Simulation summary

## monoclinic Rb$_2$LaBiTe$_4$ (space group P2/m, No. 10)
r2SCAN results
average distance d$_{avg}$ from Te to the 6 nearest atoms: 3.453 Å